Simulation summary

With DFT-r2SCAN, we obtain for Ga1 Sb3 Ti2 [P-4m2, #115] a unit cell volume of 121.7 Å³ and a number of atoms in the cell of 6. With PBEsol+D3(BJ), we obtain for ordered CsCl0.5Br0.5 [R-3m, #166] a unit cell volume (hexagonal axes) of 497.2 Å³, a number of atoms in the cell of 12 and a volume per atom of 41.43 Å³. With DFT-r2SCAN, we obtain for ordered Mg0.25Zn0.75S [P-43m, #215] a unit cell volume of 162.6 Å³ and a number of atoms in the cell of 8. Calculations on La1 Na2 Te4 Y1 [P2/m, #10] with r²SCAN+rVV10 yield a unit cell volume of 261.3 Å³ and a number of formula units Z of 1. Calculations on Ge3 Na3 Ni1 [Cmcm, #63] with r²SCAN+rVV10 yield a unit cell volume of 614.9 Å³, a number of atoms in the cell of 28 and a volume per atom of 21.96 Å³. Calculations on Al1 In1 Na2 S2 Se2 [C2, #5] with PET-OMAD-S (machine-learned potential) yield a unit cell volume of 413.3 Å³, a number of formula units Z of 2 and a volume per atom of 25.83 Å³. Calculations on Ag2 Li1 Pd1 Zr8 [I4/mmm, #139] with DFT-HSE06 yield a unit cell volume (24 atoms) of 500.5 Å³. Calculations on Br2 K1 P1 Sn1 [P-6m2, #187] with DFT-PBEsol yield a unit cell volume (Z = 1) of 158.6 Å³.